First-principles data

GaRuZr in P-62m was studied in r2SCAN meta-GGA, where its energy above the convex hull equals 64 meV/atom, its energy of cohesion equals 5.59 eV per atom, its DOS at the Fermi level equals 0.72 per eV per atom, its unenhanced Sommerfeld coefficient γ equals 5.10 mJ/(mol K²) and its calculated density equals 8.64 g cm⁻³.
Cr2AgS4 in P2/m was studied in r2SCAN meta-GGA, where its energy above the convex hull equals 60 meV/atom, its energy of cohesion equals 3.83 eV per atom, its DOS at the Fermi level equals 0.52 per eV per atom, its unenhanced Sommerfeld coefficient γ equals 8.54 mJ/(mol K²) and its calculated density equals 4.35 g cm⁻³.
Zn2Lu in Imma was studied in r2SCAN meta-GGA, where its energy above the convex hull equals 0.0 meV/atom, its energy of cohesion equals 2.84 eV per atom, its DOS at the Fermi level equals 0.44 per eV per atom, its unenhanced Sommerfeld coefficient γ equals 3.09 mJ/(mol K²) and its calculated density equals 9.15 g cm⁻³.
Within r2SCAN meta-GGA, Ga4Sc4La5 in I4/m is found to have an energy above the convex hull of 51 meV/atom, an energy of cohesion of 4.08 eV per atom, a DOS at the Fermi level of 0.80 per eV per atom, an unenhanced Sommerfeld coefficient γ of 24.4 mJ/(mol K²) and a calculated density of 5.30 g cm⁻³.